First-principles data

CuInMgS₄Zn (No. 82); LDA; conventional cell volume (Z = 2) 322.0 Å³